{"formula": "orthorhombic CaRhBi2", "sg": "Cmcm", "xc": "r2SCAN+rVV10", "unit cell volume [Å³]": 429.8, "number of atoms in the cell": 16}
{"formula": "tetragonal CaInBi2", "sg": "P4/mmm", "xc": "r2SCAN+rVV10", "unit cell volume [Å³]": 119.5, "number of formula units Z": 1}
{"formula": "tetragonal YRhGe3", "sg": "I4mm", "xc": "PET-MAD-S 1.6 (machine-learned potential)", "unit cell volume [Å³]": 188.3, "number of atoms in the cell": 10}
{"formula": "tetragonal WO3", "sg": "P4/ncc", "xc": "r2SCAN+D4", "unit cell volume (Z = 4) [Å³]": 214.2, "volume per atom [Å³]": 13.39}
{"formula": "orthorhombic Ba2RuO3", "sg": "Immm", "xc": "r2SCAN meta-GGA", "unit cell volume [Å³]": 210.6, "number of atoms in the cell": 12, "volume per atom [Å³]": 17.55}
{"formula": "orthorhombic La2FeGe4", "sg": "Amm2", "xc": "r2SCAN meta-GGA", "remark": "doubtful", "unit cell volume [Å³]": 314.1, "number of formula units Z": 2, "volume per atom [Å³]": 22.43}
{"formula": "trigonal NbZr2CN2", "sg": "P3m1", "xc": "PET-OMAD-S (machine-learned potential)", "unit cell volume [Å³]": 69.52, "number of atoms in the cell": 6}
{"formula": "orthorhombic AgCu2PS4", "sg": "Pmn21", "xc": "r2SCAN meta-GGA", "unit cell volume [Å³]": 295.5, "number of formula units Z": 2}
{"formula": "hexagonal MoPd7", "sg": "P-6m2", "xc": "SevenNet-l3i5 (machine-learned potential)", "unit cell volume (Z = 1) [Å³]": 123.0}
{"formula": "tetragonal Pd4NiAl5", "sg": "P4/mmm", "xc": "SevenNet-0 (machine-learned potential)", "unit cell volume [Å³]": 141.0, "number of atoms in the cell": 10}
{"formula": "monoclinic La24LuGa7O48", "sg": "Cm", "xc": "r2SCANh", "unit cell volume (160 atoms) [Å³]": 2536, "volume per atom [Å³]": 15.85}
{"formula": "monoclinic SnGeSi2", "sg": "P21/m", "xc": "r2SCAN meta-GGA", "unit cell volume [Å³]": 1588, "number of atoms in the cell": 64}